Calculated properties

r2SCAN meta-GGA gives Mg (R-3m, no. 166) a colour CIELAB (L*) of 97, a colour CIELAB (a*) of 0.00, a colour CIELAB (b*) of 0.00 and a colour CIELAB (C*) of 0.00.
r²SCAN+rVV10 predicts that PdIn6Sb2 (P-62m) has a colour CIELAB (L*) of 89, a colour CIELAB (a*) of 1, a colour CIELAB (b*) of 1 and a colour CIELAB (C*) of 1.
r2SCAN meta-GGA predicts that Mg3 Pd12 Sc1 (P4/mmm, no. 123) has a colour CIELAB (L*) of 80, a colour CIELAB (a*) of -2, a colour CIELAB (b*) of -4 and a colour CIELAB (C*) of 4.
r2SCAN meta-GGA gives Al1 B1 C1 (P-6m2, no. 187) a colour CIELAB (L*) of 78, a colour CIELAB (a*) of 1, a colour CIELAB (b*) of -5 and a colour CIELAB (C*) of 5.
r2SCAN meta-GGA predicts that Bi2 La3 Rh4 Sb2 (P-3m1, no. 164) has a colour CIELAB (L*) of 75, a colour CIELAB (a*) of -4, a colour CIELAB (b*) of 2 and a colour CIELAB (C*) of 5.
r2SCAN meta-GGA predicts that BaMg4 (I4/mmm) has a colour CIELAB (L*) of 88, a colour CIELAB (a*) of 1, a colour CIELAB (b*) of 1 and a colour CIELAB (C*) of 1.
r2SCAN meta-GGA predicts that ZrTaAs (Pnma) has a colour CIELAB (L*) of 78, a colour CIELAB (a*) of -1, a colour CIELAB (b*) of 3 and a colour CIELAB (C*) of 4.
r2SCAN meta-GGA gives Ag1 Cu1 La1 Mg1 (F-43m, no. 216) a colour CIELAB (L*) of 80, a colour CIELAB (a*) of 1, a colour CIELAB (b*) of 10 and a colour CIELAB (C*) of 10.
r2SCAN meta-GGA gives As2 Au1 Sm1 (Pnma, no. 62) a colour CIELAB (L*) of 77, a colour CIELAB (a*) of -2, a colour CIELAB (b*) of 1 and a colour CIELAB (C*) of 2.
r2SCAN meta-GGA gives Ir3 Ta1 Zr2 (Immm, no. 71) a colour CIELAB (L*) of 76, a colour CIELAB (a*) of 1, a colour CIELAB (b*) of -2 and a colour CIELAB (C*) of 2.
r²SCAN+rVV10 gives In1 S6 Ti3 (P-3m1, no. 164) a colour CIELAB (L*) of 71, a colour CIELAB (a*) of -2, a colour CIELAB (b*) of 11 and a colour CIELAB (C*) of 11.
r2SCAN meta-GGA gives B3 Er1 Mo1 (P21/m, no. 11) a colour CIELAB (L*) of 75, a colour CIELAB (a*) of -2, a colour CIELAB (b*) of 4 and a colour CIELAB (C*) of 5.
r²SCAN+rVV10 gives Ag3 Ba2 Cu1 Sb4 (P-4m2, no. 115) a colour CIELAB (L*) of 70, a colour CIELAB (a*) of -1, a colour CIELAB (b*) of -7 and a colour CIELAB (C*) of 7.
r2SCAN meta-GGA predicts that ScCuSi2 (Cmcm) has a colour CIELAB (L*) of 79, a colour CIELAB (a*) of -1, a colour CIELAB (b*) of 1 and a colour CIELAB (C*) of 1.
r2SCAN meta-GGA gives Al1 Au2 Y1 (P63/mmc, no. 194) a colour CIELAB (L*) of 73, a colour CIELAB (a*) of -1, a colour CIELAB (b*) of 2 and a colour CIELAB (C*) of 2.
r2SCAN meta-GGA predicts that C1 Hf1 Sc1 Sn1 (P-3m1, no. 164) has a colour CIELAB (L*) of 77, a colour CIELAB (a*) of -2, a colour CIELAB (b*) of 3 and a colour CIELAB (C*) of 4.
r2SCAN meta-GGA predicts that Au3 Ba1 In2 (Cmcm, no. 63) has a colour CIELAB (L*) of 81, a colour CIELAB (a*) of 3, a colour CIELAB (b*) of 2 and a colour CIELAB (C*) of 4.
r2SCAN meta-GGA predicts that YRuRhGe2 (I-4m2) has a colour CIELAB (L*) of 74, a colour CIELAB (a*) of 3, a colour CIELAB (b*) of 6 and a colour CIELAB (C*) of 7.
r2SCAN meta-GGA predicts that Ba2 In1 Mg4 Sn3 (P-4m2, no. 115) has a colour CIELAB (L*) of 75, a colour CIELAB (a*) of -4, a colour CIELAB (b*) of -6 and a colour CIELAB (C*) of 7.
r2SCAN meta-GGA predicts that Al1 Ni7 P2 (I4/mmm, no. 139) has a colour CIELAB (L*) of 81, a colour CIELAB (a*) of 1, a colour CIELAB (b*) of 5 and a colour CIELAB (C*) of 5.
r2SCAN meta-GGA gives S2 Se1 Zr2 (C2/c, no. 15) a colour CIELAB (L*) of 57, a colour CIELAB (a*) of 5, a colour CIELAB (b*) of 3 and a colour CIELAB (C*) of 6.
r²SCAN+rVV10 predicts that Hf1 Nb2 Te2 (I4/mmm, no. 139) has a colour CIELAB (L*) of 73, a colour CIELAB (a*) of -4, a colour CIELAB (b*) of -2 and a colour CIELAB (C*) of 4.
r2SCAN meta-GGA predicts that Ba2 Ga4 In1 Pt3 (P-4m2, no. 115) has a colour CIELAB (L*) of 81, a colour CIELAB (a*) of -6, a colour CIELAB (b*) of 10 and a colour CIELAB (C*) of 11.
r²SCAN+U+rVV10 gives Cl6 In1 V2 (P-31m, no. 162) a colour CIELAB (L*) of 38, a colour CIELAB (a*) of -1, a colour CIELAB (b*) of -9 and a colour CIELAB (C*) of 9.